Simulation summary

DFT-r2SCAN gives tetragonal Ba5GaSi2 (#140) a plasma frequency of 1.46 eV, a root-mean-square Fermi velocity of 2.51 ×10⁵ m/s, a product of electrical resistivity ρ and carrier mean free path λ of 67.0 ×10⁻¹⁶ Ω m², a minimum plasma frequency of 1.02 eV, a maximum plasma energy ħω_p of 1.64 eV and a product of resistivity and electron mean free path along the most favourable axis of 56.6 ×10⁻¹⁶ Ω m². DFT-r2SCAN predicts that trigonal Li3Nb6O11 (#164) has a plasma frequency of 0.24 eV, a root-mean-square Fermi velocity of 1.08 ×10⁵ m/s and a charge-current spin polarization Pj of -100 %. DFT-r2SCAN predicts that hexagonal La2Ni12Si7 (#174) has a plasma frequency of 2.26 eV, a root-mean-square Fermi velocity of 2.58 ×10⁵ m/s, a product of electrical resistivity ρ and carrier mean free path λ of 26.1 ×10⁻¹⁶ Ω m², a minimum plasma frequency of 1.35 eV, a maximum plasma energy ħω_p of 3.41 eV and a product of resistivity and electron mean free path along the most favourable axis of 11.9 ×10⁻¹⁶ Ω m². DFT-r2SCAN gives tetragonal HfCo2B2 (#139) a plasma frequency of 5.91 eV, a root-mean-square Fermi velocity of 6.47 ×10⁵ m/s, a product of electrical resistivity ρ and carrier mean free path λ of 9.38 ×10⁻¹⁶ Ω m², a minimum plasma frequency of 4.84 eV, a maximum plasma energy ħω_p of 7.61 eV and a product of resistivity and electron mean free path along the most favourable axis of 6.16 ×10⁻¹⁶ Ω m². DFT-r2SCAN predicts that hexagonal Sc4AlC2Sb (#187) has a plasma frequency of 4.38 eV, a root-mean-square Fermi velocity of 6.79 ×10⁵ m/s, a product of electrical resistivity ρ and carrier mean free path λ of 20.7 ×10⁻¹⁶ Ω m², a minimum plasma frequency of 0.46 eV, a maximum plasma energy ħω_p of 5.36 eV and a product of resistivity and electron mean free path along the most favourable axis of 14.0 ×10⁻¹⁶ Ω m². DFT-r2SCAN gives orthorhombic TiPt (#62) a plasma frequency of 2.82 eV, a root-mean-square Fermi velocity of 2.94 ×10⁵ m/s, a product of electrical resistivity ρ and carrier mean free path λ of 19.8 ×10⁻¹⁶ Ω m², a minimum plasma frequency of 2.15 eV, a maximum plasma energy ħω_p of 3.60 eV and a product of resistivity and electron mean free path along the most favourable axis of 12.5 ×10⁻¹⁶ Ω m². DFT-r2SCAN predicts that trigonal ordered Ba0.5Ca0.5ZnIn (#164) has a plasma frequency of 3.57 eV, a root-mean-square Fermi velocity of 6.05 ×10⁵ m/s, a product of electrical resistivity ρ and carrier mean free path λ of 24.9 ×10⁻¹⁶ Ω m², a minimum plasma frequency of 3.23 eV, a maximum plasma energy ħω_p of 3.72 eV and a product of resistivity and electron mean free path along the most favourable axis of 23.3 ×10⁻¹⁶ Ω m². DFT-r2SCAN gives cubic CaAg2Sn (#225) a plasma frequency of 4.88 eV, a root-mean-square Fermi velocity of 9.67 ×10⁵ m/s and a product of electrical resistivity ρ and carrier mean free path λ of 20.5 ×10⁻¹⁶ Ω m². DFT-r2SCAN gives tetragonal UNiGa5 (#123) a plasma frequency of 3.67 eV, a root-mean-square Fermi velocity of 4.27 ×10⁵ m/s, a product of electrical resistivity ρ and carrier mean free path λ of 20.3 ×10⁻¹⁶ Ω m², a minimum plasma frequency of 2.19 eV, a maximum plasma energy ħω_p of 4.22 eV and a product of resistivity and electron mean free path along the most favourable axis of 16.9 ×10⁻¹⁶ Ω m². DFT-r2SCAN gives monoclinic Co5Rh2 (#15) a plasma frequency of 4.81 eV, a root-mean-square Fermi velocity of 3.59 ×10⁵ m/s, a product of electrical resistivity ρ and carrier mean free path λ of 9.86 ×10⁻¹⁶ Ω m², a minimum plasma frequency of 4.30 eV, a maximum plasma energy ħω_p of 5.22 eV and a product of resistivity and electron mean free path along the most favourable axis of 7.86 ×10⁻¹⁶ Ω m². DFT-r2SCAN gives ScCr2B6 (Immm) a plasma frequency of 3.33 eV, a root-mean-square Fermi velocity of 3.23 ×10⁵ m/s, a product of electrical resistivity ρ and carrier mean free path λ of 15.2 ×10⁻¹⁶ Ω m², a minimum plasma frequency of 2.70 eV, a maximum plasma energy ħω_p of 3.77 eV and a product of resistivity and electron mean free path along the most favourable axis of 12.1 ×10⁻¹⁶ Ω m². DFT-r2SCAN predicts that rhombohedral MgPt2In4 (#166) has a plasma frequency of 5.79 eV, a root-mean-square Fermi velocity of 8.55 ×10⁵ m/s, a product of electrical resistivity ρ and carrier mean free path λ of 13.3 ×10⁻¹⁶ Ω m², a minimum plasma frequency of 3.78 eV, a maximum plasma energy ħω_p of 6.57 eV and a product of resistivity and electron mean free path along the most favourable axis of 10.8 ×10⁻¹⁶ Ω m². DFT-r2SCAN predicts that Sr2Cu4AsP3 (P-4m2) has a plasma frequency of 4.58 eV, a root-mean-square Fermi velocity of 6.49 ×10⁵ m/s, a product of electrical resistivity ρ and carrier mean free path λ of 16.3 ×10⁻¹⁶ Ω m², a minimum plasma frequency of 2.20 eV, a maximum plasma energy ħω_p of 5.39 eV and a product of resistivity and electron mean free path along the most favourable axis of 12.0 ×10⁻¹⁶ Ω m². DFT-r2SCAN predicts that orthorhombic Pd5Al6 (#71) has a plasma frequency of 5.51 eV, a root-mean-square Fermi velocity of 7.50 ×10⁵ m/s, a product of electrical resistivity ρ and carrier mean free path λ of 12.9 ×10⁻¹⁶ Ω m², a minimum plasma frequency of 4.79 eV, a maximum plasma energy ħω_p of 5.97 eV and a product of resistivity and electron mean free path along the most favourable axis of 11.1 ×10⁻¹⁶ Ω m². DFT-r2SCAN predicts that orthorhombic SrAl (#63) has a plasma frequency of 2.99 eV, a root-mean-square Fermi velocity of 3.97 ×10⁵ m/s, a product of electrical resistivity ρ and carrier mean free path λ of 23.4 ×10⁻¹⁶ Ω m², a minimum plasma frequency of 2.34 eV, a maximum plasma energy ħω_p of 3.60 eV and a product of resistivity and electron mean free path along the most favourable axis of 16.2 ×10⁻¹⁶ Ω m². DFT-r2SCAN gives CaPdBN (P4/nmm) a plasma frequency of 1.65 eV, a root-mean-square Fermi velocity of 3.92 ×10⁵ m/s, a product of electrical resistivity ρ and carrier mean free path λ of 77.3 ×10⁻¹⁶ Ω m², a minimum plasma frequency of 0.85 eV, a maximum plasma energy ħω_p of 1.94 eV and a product of resistivity and electron mean free path along the most favourable axis of 58.5 ×10⁻¹⁶ Ω m². DFT-r2SCAN gives NbFe4P2 (P42/mnm) a plasma frequency of 2.76 eV, a root-mean-square Fermi velocity of 2.56 ×10⁵ m/s, a product of electrical resistivity ρ and carrier mean free path λ of 18.7 ×10⁻¹⁶ Ω m², a minimum plasma frequency of 2.58 eV, a maximum plasma energy ħω_p of 3.09 eV and a product of resistivity and electron mean free path along the most favourable axis of 13.6 ×10⁻¹⁶ Ω m². DFT-r2SCAN predicts that hexagonal TbCuIn (#189) has a plasma frequency of 3.55 eV, a root-mean-square Fermi velocity of 5.17 ×10⁵ m/s, a product of electrical resistivity ρ and carrier mean free path λ of 20.7 ×10⁻¹⁶ Ω m², a minimum plasma frequency of 2.40 eV, a maximum plasma energy ħω_p of 5.14 eV and a product of resistivity and electron mean free path along the most favourable axis of 10.5 ×10⁻¹⁶ Ω m². DFT-r2SCAN predicts that SrCa2Al9 (R-3m) has a plasma frequency of 4.20 eV, a root-mean-square Fermi velocity of 5.61 ×10⁵ m/s, a product of electrical resistivity ρ and carrier mean free path λ of 16.8 ×10⁻¹⁶ Ω m², a minimum plasma frequency of 4.18 eV, a maximum plasma energy ħω_p of 4.22 eV and a product of resistivity and electron mean free path along the most favourable axis of 16.8 ×10⁻¹⁶ Ω m². r2SCAN+rVV10 gives monoclinic La6CTe5 (#12) a plasma frequency of 2.91 eV, a root-mean-square Fermi velocity of 4.21 ×10⁵ m/s, a product of electrical resistivity ρ and carrier mean free path λ of 25.5 ×10⁻¹⁶ Ω m², a minimum plasma frequency of 2.85 eV, a maximum plasma energy ħω_p of 3.01 eV and a product of resistivity and electron mean free path along the most favourable axis of 24.6 ×10⁻¹⁶ Ω m². DFT-r2SCAN predicts that WFeAl (I4mm) has a plasma frequency of 4.04 eV, a root-mean-square Fermi velocity of 4.41 ×10⁵ m/s, a product of electrical resistivity ρ and carrier mean free path λ of 13.6 ×10⁻¹⁶ Ω m², a minimum plasma frequency of 3.14 eV, a maximum plasma energy ħω_p of 4.43 eV and a product of resistivity and electron mean free path along the most favourable axis of 11.1 ×10⁻¹⁶ Ω m². DFT-r2SCAN predicts that tetragonal Y2Rh4Zn2B (#139) has a plasma frequency of 4.11 eV, a root-mean-square Fermi velocity of 4.77 ×10⁵ m/s, a product of electrical resistivity ρ and carrier mean free path λ of 15.2 ×10⁻¹⁶ Ω m², a minimum plasma frequency of 3.96 eV, a maximum plasma energy ħω_p of 4.18 eV and a product of resistivity and electron mean free path along the most favourable axis of 15.2 ×10⁻¹⁶ Ω m². r2SCAN+rVV10 gives monoclinic ordered Sr1.5Ca0.5LaTe3 (#12) a plasma frequency of 2.70 eV, a root-mean-square Fermi velocity of 4.85 ×10⁵ m/s, a product of electrical resistivity ρ and carrier mean free path λ of 34.1 ×10⁻¹⁶ Ω m², a minimum plasma frequency of 2.37 eV, a maximum plasma energy ħω_p of 2.99 eV and a product of resistivity and electron mean free path along the most favourable axis of 29.1 ×10⁻¹⁶ Ω m². r2SCAN+rVV10 gives monoclinic ordered Sn3AsTe0.5Se1.5 (#12) a plasma frequency of 4.24 eV, a root-mean-square Fermi velocity of 6.73 ×10⁵ m/s, a product of electrical resistivity ρ and carrier mean free path λ of 19.8 ×10⁻¹⁶ Ω m², a minimum plasma frequency of 3.77 eV, a maximum plasma energy ħω_p of 4.51 eV and a product of resistivity and electron mean free path along the most favourable axis of 17.9 ×10⁻¹⁶ Ω m². DFT-r2SCAN gives orthorhombic TiV6Al (#38) a plasma frequency of 1.77 eV, a root-mean-square Fermi velocity of 1.55 ×10⁵ m/s, a product of electrical resistivity ρ and carrier mean free path λ of 27.1 ×10⁻¹⁶ Ω m², a minimum plasma frequency of 1.38 eV, a maximum plasma energy ħω_p of 1.94 eV and a product of resistivity and electron mean free path along the most favourable axis of 21.2 ×10⁻¹⁶ Ω m². DFT-r2SCAN gives NiPdSi2 (P21/m) a plasma frequency of 5.18 eV, a root-mean-square Fermi velocity of 6.72 ×10⁵ m/s, a product of electrical resistivity ρ and carrier mean free path λ of 13.2 ×10⁻¹⁶ Ω m², a minimum plasma frequency of 4.87 eV, a maximum plasma energy ħω_p of 5.35 eV and a product of resistivity and electron mean free path along the most favourable axis of 11.7 ×10⁻¹⁶ Ω m². DFT-r2SCAN gives orthorhombic NbCrB2 (#38) a plasma frequency of 4.50 eV, a root-mean-square Fermi velocity of 3.85 ×10⁵ m/s, a product of electrical resistivity ρ and carrier mean free path λ of 10.5 ×10⁻¹⁶ Ω m², a minimum plasma frequency of 4.02 eV, a maximum plasma energy ħω_p of 4.79 eV and a product of resistivity and electron mean free path along the most favourable axis of 8.78 ×10⁻¹⁶ Ω m². DFT-r2SCAN gives Ba2BiCu2S5 (C2/m) a plasma frequency of 1.32 eV, a root-mean-square Fermi velocity of 1.93 ×10⁵ m/s, a product of electrical resistivity ρ and carrier mean free path λ of 56.9 ×10⁻¹⁶ Ω m², a minimum plasma frequency of 0.43 eV, a maximum plasma energy ħω_p of 2.04 eV and a product of resistivity and electron mean free path along the most favourable axis of 24.5 ×10⁻¹⁶ Ω m². DFT-r2SCAN gives rhombohedral HfTi2C2 (#166) a plasma frequency of 3.26 eV, a root-mean-square Fermi velocity of 3.21 ×10⁵ m/s, a product of electrical resistivity ρ and carrier mean free path λ of 16.2 ×10⁻¹⁶ Ω m², a minimum plasma frequency of 2.77 eV, a maximum plasma energy ħω_p of 3.48 eV and a product of resistivity and electron mean free path along the most favourable axis of 14.6 ×10⁻¹⁶ Ω m². DFT-r2SCAN predicts that Au2Sb (Cmcm) has a plasma frequency of 7.24 eV, a root-mean-square Fermi velocity of 10.5 ×10⁵ m/s, a product of electrical resistivity ρ and carrier mean free path λ of 10.7 ×10⁻¹⁶ Ω m², a minimum plasma frequency of 6.86 eV, a maximum plasma energy ħω_p of 7.82 eV and a product of resistivity and electron mean free path along the most favourable axis of 9.56 ×10⁻¹⁶ Ω m². DFT-r2SCAN predicts that Zr2IrGe2 (P4/mbm) has a plasma frequency of 2.15 eV, a root-mean-square Fermi velocity of 2.24 ×10⁵ m/s, a product of electrical resistivity ρ and carrier mean free path λ of 27.1 ×10⁻¹⁶ Ω m², a minimum plasma frequency of 1.68 eV, a maximum plasma energy ħω_p of 2.87 eV and a product of resistivity and electron mean free path along the most favourable axis of 17.0 ×10⁻¹⁶ Ω m². DFT-r2SCAN predicts that Y3Ge5 (Fdd2) has a plasma frequency of 2.64 eV, a root-mean-square Fermi velocity of 3.88 ×10⁵ m/s, a product of electrical resistivity ρ and carrier mean free path λ of 31.8 ×10⁻¹⁶ Ω m², a minimum plasma frequency of 1.74 eV, a maximum plasma energy ħω_p of 3.54 eV and a product of resistivity and electron mean free path along the most favourable axis of 19.6 ×10⁻¹⁶ Ω m².